Formula; Symmetry; Method; Bayesian error estimate σ for the adsorption energy of sulfur (BEEF-vdW) [eV]
Fe11Si5(100) slab; Pm-3m; the study of adsorption in BEEF-vdW (on RPBE's structures); 0.18